First-principles data

r²SCAN predicts that Ru4Ga3Ge in Pmmm has a resistivity times mean free path along worst axis of 8.27 ×10⁻¹⁶ Ω m².
r2SCAN+U predicts that the (130) face of CaTi2O4-type magnesium chromite (O-terminated, with Mg beneath, from the bulk band edges) has a surface ionization energy of 4.65 eV.